At the r2SCAN+rVV10 level, the ZrNi₃(0001) (P6₃/mmc)/YRh₂(111) (Fd3̄m) interface shows a work of separation of 3.88 J/m2, a shortest nearest-neighbour distance across the interface of 2.51 Å and a CPD of 1.33 eV.

According to r2SCAN, the magnesium iridium germanide MgIr₂Ge₂ in Pmmn, No. 59 has an average volume per atom of 16.3 Å^3/atom.

According to r2SCAN+rVV10, rutile MgF2 in P42/mnm has a net spin moment of 0.00 μ_B/atom.

According to r2SCAN, the niobium iron boride NbFe₂B in Cmcm, No. 63 has a modulus of elasticity in shear of 141 GPa, a tensile modulus of 346 GPa, a Poisson's ratio ν of 0.23, a crystallographic density D_x of 7.98 g/cm³, a K of 212 GPa and an A^U of 0.37.

According to SevenNet-l3i5 (machine-learned potential), Os1 P1 Sb1 in Pmn2₁, No. 31 has a bulk modulus B of 155 GPa.

According to r2SCAN+U+rVV10 shifted to the HSE06 gap, the vanadium fluoride VF₄ in I4/mmm, No. 139 has a direct absorption onset at α = 1 μm⁻¹ of 5.60 eV, a calculated E_onset − E_g of 1.75 eV, a direct absorption onset at α = 10 μm⁻¹ of 5.64 eV, a direct optical absorption coefficient α at λ = 589 nm of 0.00 per μm and a maximum theoretical PV efficiency for a 0.5-micrometer-thick absorber (direct absorption only) of 0.0 %.

At the r2SCAN level, the titanium tin silicide Ti₁₀Sn₆Si in P3̄1m, No. 162 (remark: metallic, and in good metals electrons carry most of the heat) shows a bulk-to-shear modulus ratio of 1.73, a longitudinal sound velocity v_L of 5.67 km s⁻¹, a transverse speed of sound of 3.24 km s⁻¹, an average elastic wave velocity v_m of 3.60 km s⁻¹, a T_Debye of 405 K and a minimum lattice thermal conductivity of 0.97 W m⁻¹ K⁻¹.

At the r2SCAN+rVV10 level, NH4K5Zn4Sn5S17 in I-4m2 shows an energy above the convex hull of 17 meV per atom, an E_coh per atom of 3.48 eV atom⁻¹, a crystallographic density D_x of 3.01 g/cm³ and a formation energy E_f calculated with spin–orbit coupling (SOC) of -0.838 eV atom⁻¹.

According to r2SCAN+rVV10, the sodium thallium cadmium chloride NaTl₂CdCl₅ in Cmc2₁, No. 36 has an average Bader charge of Na of 0.87 e, an average Bader charge of Tl of 0.75 e, an average Bader charge of Cd of 1.22 e and an average Bader charge of Cl of -0.72 e.

According to r2SCAN, intermetallic Ru₃CuAl₄ in Pmmm, No. 47 has an elastic constant C11 of 345 GPa, an elastic constant C12 of 131 GPa, an elastic constant C13 of 119 GPa, an elastic constant C22 of 357 GPa, an elastic constant C23 of 117 GPa and an elastic constant C33 of 339 GPa.

According to r2SCAN+U, the cesium aluminum vanadium fluoride CsAlVF₆ in Imma, No. 74 has an electron occupation of the 2p subshell per fluorine atom of 5.7 and a normalized first moment of the occupied F 2p projected density of states about the VBM of -6.94 eV.

According to r2SCAN+rVV10, O1 Te1 Zr1 in P4/nmm, No. 129 has a phonon cutoff frequency of 605 1/cm, a highest zone-centre LO frequency of 604 1/cm, a centroid of the phonon DOS of 245 1/cm, a Debye temperature from the mean phonon frequency of 470 K, a width of the widest forbidden frequency range between phonon bands of 21 1/cm and a vibrational energy at 0 K of 45.6 meV per atom.

At the r2SCAN with HSE06 band edges level, the point defect F_S in N12 P6 S1 Zn4 in I4̄3m, No. 217 (remark: further charges may be stable) shows a (1-/1+) thermodynamic transition level above the valence band edge of 3.51 eV, a (1-/1+) thermodynamic transition level below the conduction band edge of 2.31 eV, a (3-/1-) thermodynamic transition level above the valence band edge of 5.12 eV and a (3-/1-) thermodynamic transition level below the conduction band edge of 0.71 eV.

At the r2SCAN level, intermetallic ZrIrPt₂ in P4/mmm, No. 123 shows a real relative permittivity (n² − k²) at 633 nm of 10 and a dielectric loss factor ε″ at 633 nm wavelength of 23.

At the r2SCAN level, intermetallic V₂Ir₃Pt₃ in Pm, No. 6 shows a volume scaling exponent of the magnetic moment of 7.36 and a K of 301 GPa.

At the r2SCAN level, the niobium manganese phosphide NbMn₄P₂ in P4₂/mnm, No. 136 shows an interband ε_2 at 0.5 eV of 78, an interband ε_2 at 0.75 eV of 62, an interband ε_2 at 1 eV of 42, an interband ε_2 at 1.25 eV of 36, an interband ε_2 at 1.5 eV of 30 and an interband ε_2 at 2 eV of 22.

According to r2SCAN's bands fitted to HSE06's (with spin-orbit coupling), Cu1 Li1 Pb1 Rh2 Sn1 Zr2 in R3m, No. 160 (temperature: 600, bands: hse06, carriers: holes, doping: 19) has an E_g used (HSE06+SOC) of 0.67 eV.

At the r2SCAN+U level, corundum-type Cr₂O₃ shows a root mean square atomic displacement (Cr, ∥ c, 298 K) of 0.052 Å, a √⟨u_⊥c²⟩ of Cr at 298 K of 0.052 Å, a root mean square atomic displacement (O, ∥ c, 298 K) of 0.064 Å and a √⟨u_⊥c²⟩ of O at 298 K of 0.061 Å.

According to r2SCAN, B2 ScAg has a phonon free energy at 50 K of 22 meV per atom, a phonon free energy at 100 K of 16 meV per atom, a phonon free energy at 200 K of -11 meV per atom, a phonon free energy at 298 K of -48 meV per atom, a phonon free energy at 600 K of -208 meV per atom and a phonon free energy at 1000 K of -479 meV per atom.

At the r2SCAN+rVV10 with HSE06 band edges level, KCl(110) (Fm3̄m) deposited on KPrO₂(101̄4) (R3̄m) (remark: 4f levels left out) shows a hole barrier from KCl into KPrO₂ of -1.71 eV and an electron barrier from KPrO₂ into KCl of -0.143 eV.

At the r2SCAN level, Ag4TiS4 in I-42m shows an energy above the convex hull of 7 meV per atom, an E_coh per atom of 3.68 eV atom⁻¹ and a crystallographic density D_x of 5.15 g/cm³.

At the r2SCAN+rVV10 level, I1 S1 Tm1 in Pmmn, No. 59 shows a ΔH_f of -2.07 eV atom⁻¹.

According to r2SCAN, intermetallic Hf₄PdZn in Cmmm, No. 65 has a Pd-site V_zz of -5.64 ×10²¹ V/m², an asymmetry parameter η of the Pd EFG tensor of 0.09, a Pd NQCC (absolute value) of 90.0 MHz, a highest ν_NQR(Pd) of 27.0 MHz, a Zn-site V_zz of -3.91 ×10²¹ V/m² and an asymmetry parameter η of the Zn EFG tensor of 0.18.

According to r2SCAN, the thallium scandium fluoride TlScF₄ in C2/c, No. 15 has a ΔH_f of -3.50 eV atom⁻¹.

According to r2SCAN+rVV10, the yttrium iodide Y₂I₃ in C2/m, No. 12 has an elastic constant C44 of 10.9 GPa, an elastic constant C55 of 6.8 GPa, an elastic constant C66 of 9.8 GPa, an elastic constant C15 of 1.2 GPa, an elastic constant C25 of -0.9 GPa and an elastic constant C35 of -2.3 GPa.

At the r2SCAN level, Ag2 O3 S1(102) surface in P2₁/c, No. 14 shows a valence band maximum below the vacuum level of 5.89 eV.

At the r2SCAN level, Ba2RhNbO6 in Fm-3m (at 600 K) shows a 50% thermal conductivity accumulation frequency of 80 1/cm and a 90% thermal conductivity accumulation frequency of 297 1/cm.

According to r2SCAN shifted to the HSE06 gap, SrLa2O4 in Fd-3m has a n(0) of 1.87, an ε_inf of 3.50, a n(589 nm) of 1.91, an Abbe number of 34, a direct absorption onset at α = 1 μm⁻¹ of 5.23 eV and a calculated E_onset − E_g of 0.09 eV.

According to r2SCAN, the iron platinum oxide FePt₃O₈ in P6₃mc, No. 186 (at 300 K) has a 50% thermal conductivity accumulation frequency of 56 1/cm and a 90% thermal conductivity accumulation frequency of 136 1/cm.

According to r2SCAN, DyMgPd in P-62m has a L* of 82, a CIELAB a* (+ red, − green) of -4, a colour coordinate b* of 12 and a chroma C* of 13.

According to r2SCAN, NaRhSe2 in R-3m has a m_h* (harmonic average over directions) of 1.632 m0.

According to r2SCAN, the nickel silicide Ni₂Si₃ in P6₃/mmc, No. 194 has a min. optical phonon freq. at Γ (imag. as negative) of 104.5 1/cm.